r2SCAN meta-GGA predicts that Na5Cu4O9 (space group P-1, triclinic) has a volume of the unit cell of 193.5 Å³ and a number of formula units Z of 1.
DFT-LDA predicts that HfTaCN (space group R3m, rhombohedral) has a volume of the conventional unit cell (hexagonal axes) of 132.6 Å³ and a number of atoms in the cell of 12.
r2SCAN+rVV10 predicts that RbRhOF4 (space group C2/m, monoclinic) has a unit cell volume (14 atoms) of 199.1 Å³ and a volume per atom of 14.22 Å³.
r2SCAN+rVV10 predicts that C11H16N4O2S (space group P-1, triclinic) has a volume of the conventional unit cell (68 atoms) of 616.1 Å³ and a volume per atom of 9.060 Å³.
r2SCAN+rVV10 gives Cs2AgMnTe4 (space group I-4m2) a cell volume (16 atoms) of 566.1 Å³.
r2SCANh predicts that CaZnTi2O6 (space group P42mc, tetragonal) has a unit-cell volume of 416.8 Å³ and a number of formula units Z of 4.
PET-OMATPES (a learned potential that was trained on r2SCAN), at its own relaxed structure and not DFT's predicts that Ru2Si3 (diruthenium trisilicide) (space group Pbcn, orthorhombic) has a cell volume (40 atoms) of 552.8 Å³.
PBE+D3(BJ) predicts that MoReS2Se2 (space group P3m1, trigonal) has a conventional cell volume of 220.1 Å³, a number of formula units Z of 2 and a volume per atom of 18.34 Å³.
HSE06 hybrid DFT predicts that MgLaPt2Al2 (space group P-3m1, trigonal) has a conventional cell volume of 118.1 Å³ and a number of atoms in the cell of 6.
r2SCAN+rVV10 gives NiTa4Te4 (space group Pbam) a conventional cell volume of 925.2 Å³ and a number of formula units Z of 4.
r2SCAN meta-GGA gives CsHf4N5 (space group R-3m, rhombohedral) a unit-cell volume (hexagonal axes, Z = 3) of 413.1 Å³.
r2SCAN meta-GGA gives SrFe4O7 (space group P-31c, trigonal) a unit cell volume of 304.6 Å³ and a number of formula units Z of 2.
r2SCAN meta-GGA predicts that V2CuGa (space group Pmmm, orthorhombic) has a volume of the conventional unit cell (4 atoms) of 51.93 Å³ and a volume per atom of 12.98 Å³.
HSE06+D3 predicts that LiCl (lithium chloride) (space group P63mc, hexagonal) has a unit-cell volume (Z = 2) of 77.16 Å³.
rev-vdW-DF2 gives TaV3Se10 (space group Pm) a unit cell volume (14 atoms) of 413.3 Å³.
r2SCAN meta-GGA gives In5AsSb4 (space group R3m) a volume of the conventional unit cell (hexagonal axes) of 1016 Å³, a number of atoms in the cell of 30 and a volume per atom of 33.86 Å³.
DFT (PBE) gives CaMg2AsN (space group C2/m) a cell volume of 433.7 Å³ and a number of formula units Z of 4.
HSE06 hybrid DFT predicts that ZnAl2SnN4 (space group I-42m, tetragonal) has a volume of the unit cell of 189.1 Å³, a number of atoms in the cell of 16 and a volume per atom of 11.82 Å³.
r2SCAN meta-GGA predicts that NaLi7O4 (space group Imm2, orthorhombic) has a unit-cell volume (24 atoms) of 242.8 Å³.
r2SCAN+rVV10 gives Pb2CuO2IBr (space group Cm, monoclinic) a unit cell volume of 309.3 Å³, a number of atoms in the cell of 14 and a volume per atom of 22.09 Å³.
r2SCAN meta-GGA gives PdF4 (palladium(IV) fluoride) (space group Fdd2, orthorhombic) a volume of the conventional unit cell of 500.4 Å³, a number of formula units Z of 8 and a volume per atom of 12.51 Å³.
DFT (PBE) gives Fe2SbAsS2 (space group Pc, monoclinic) a unit-cell volume (Z = 2) of 188.3 Å³.
HSE06 hybrid DFT predicts that TaTiGe2Si2 (space group C2/m, monoclinic) has a cell volume V of 181.9 Å³ and a number of formula units Z of 2.
r2SCAN meta-GGA predicts that WNi2 (space group Cmcm) has a unit cell volume of 145.9 Å³ and a number of atoms in the cell of 12.
HSE06+D3 gives SiS2 (space group P41212) a cell volume V (Z = 4) of 247.8 Å³ and a volume per atom of 20.65 Å³.
r2SCAN meta-GGA predicts that Rb3Pa2H2O5 (space group I4/mmm, tetragonal) has a cell volume V of 462.5 Å³, a number of atoms in the cell of 24 and a volume per atom of 19.27 Å³.
rSCAN predicts that CaNbNO2 (space group P4mm) has a unit cell volume of 68.04 Å³, a number of formula units Z of 1 and a volume per atom of 13.61 Å³.
DFT (PBEsol) gives Na2SnI3Cl (space group Amm2, orthorhombic) a cell volume V (Z = 2) of 488.7 Å³.
r2SCAN+U predicts that Cs2AgNiF6 (space group C2/m) has a volume of the conventional unit cell of 689.6 Å³, a number of formula units Z of 4 and a volume per atom of 17.24 Å³.
DFT (PBE) gives LaY2LuO6 (space group Cm, monoclinic) a cell volume (Z = 2) of 289.8 Å³.
DFT (PBEsol) gives RhAg4 (space group I4/m, tetragonal) a unit cell volume (Z = 2) of 159.5 Å³.
DFT (PBE) gives V6Cu6B (space group Fd-3m) a volume of the unit cell of 1298 Å³, a number of formula units Z of 8 and a volume per atom of 12.48 Å³.